Q: What does r²SCAN+D3(BJ) give for RaMgPH (space group P3m1)?
A: The volume of the conventional unit cell is 89.76 Å³, the number of formula units Z is 1 and the volume per atom is 22.44 Å³.